According to r²SCAN+rVV10, fcc Pt (111) deposited on tetragonal Mo5Si3 (100), fit 4 has a work of separation of 4.85 J/m², a shortest distance across of 2.35 Å and a contact potential of 1.51 eV. At the r²SCAN+rVV10 level, hexagonal MoTe2 (0001) deposited on rhombohedral CrGeTe3 (0001) shows a work of separation of 0.301 J/m², a shortest distance across of 3.90 Å and an interface dipole of -0.0638 eV. According to r²SCAN+rVV10, Fe (110) bonded to NiSi (011) (remark: this method failed its lab check) has a work of separation of 3.57 J/m², a work of adhesion (at most twice the metal's surface energy) of 3.57 J/m² and a contact angle of 75 degrees. According to r²SCAN+rVV10, orthorhombic GeSe (001) deposited on tetragonal AlInP2 (001) [zincblende (100)] has a work of separation of 0.69 J/m², a shortest distance across of 2.34 Å and an interface dipole of -0.08 eV. At the r²SCAN+rVV10 level, body-centered tetragonal In (001) deposited on monoclinic Pt3Si (110), fit 3 shows a work of separation of 2.45 J/m², a shortest distance across of 2.61 Å and a contact potential of -1.37 eV. According to r²SCAN+rVV10, Cmcm ScSi(010) on Pnma InSbS3(001) (remark: this method failed a lab check: work of separation) has a work of separation of 1.24 J/m². According to r²SCAN+rVV10, rhombohedral LiPb (11-20) deposited on L-Mg2NF (001) (remark: this method failed a lab check: work of separation) has a work of separation of 0.634 J/m². According to r²SCAN+rVV10, tetragonal Ti5Si4 (001) deposited on tetragonal BaNb4O6 (001) has a work of separation of 1.99 J/m², a shortest distance across of 1.90 Å and a contact potential of 0.41 eV. At the r²SCAN+rVV10 level, fcc Rh (111) deposited on orthorhombic NiGe (001), fit 2 shows a work of separation of 3.44 J/m², a shortest distance across of 2.29 Å and a contact potential of 0.695 eV. According to r²SCAN+rVV10, Pnma Sb2S3(100) on Pm-3m PbTiO3(110) has a work of separation of 0.719 J/m², a shortest distance across of 1.95 Å and an interface dipole of 1.39 eV. According to r²SCAN+rVV10, orthorhombic CaZrO3 (001) deposited on tetragonal SnO2 (100) has a work of separation of 2.15 J/m², a shortest distance across of 2.04 Å and an interface dipole of -2.52 eV. At the r²SCAN+rVV10 level, trigonal Mg3Nb6O11 (0001) deposited on cuprite Cu2O (111) shows a work of separation of 1.64 J/m², a shortest distance across of 1.90 Å and an interface dipole of -1.12 eV. According to r²SCAN+rVV10, P-3m1 La2O2S(01-11) on P4/nmm NdSF(001) has a work of separation of 1.03 J/m², a shortest distance across of 2.38 Å and an interface dipole of -1.53 eV. According to r²SCAN+rVV10, trigonal CaCd2P2 (0001) deposited on β-Ba2TiO4 (001), fit 2 has a work of separation of 0.702 J/m², a shortest distance across of 2.25 Å and an interface dipole of 1.47 eV. At the r²SCAN+rVV10 level, CoAl (110) bonded to TiSi (001) shows a work of separation of 3.30 J/m², a work of adhesion (at most twice the metal's surface energy) of 3.30 J/m², a contact angle of 76 degrees and a spacing of 1.81 Å. At the r²SCAN+rVV10 level, cubic SrTiO3 (100) deposited on tetragonal BaSrTi2O6 (110) [perovskite (100)] shows a work of separation of 2.92 J/m², a shortest distance across of 1.93 Å and an interface dipole of -2.72 eV.